First-principles data

| Compound | Symmetry | Functional | Calculated onset energy in excess of the band gap E_g [eV] | Optical absorption edge at 10 μm⁻¹ (direct transitions only) [eV] | Direct-transition absorption coefficient α(589 nm) [per μm] | Ideal solar conversion efficiency of a 0.5 micron thick PV cell without phonon-assisted absorption [%] |
|---|---|---|---|---|---|---|
| Rb2ZrI4Br2 | I4/mmm | r2SCAN+rVV10 shifted to the HSE06 gap | 0.26 | 3.08 | 0.00 | 6.1 |